Simulation summary

Crystal & Functional & Shortest center-to-vertex distance in the Te coordination polyhedron [Å] & d_max from Te to its first coordination shell [Å] \\
\hline
monoclinic MoTe2 & r2SCAN+D3(BJ) & 2.696 & 2.821 \\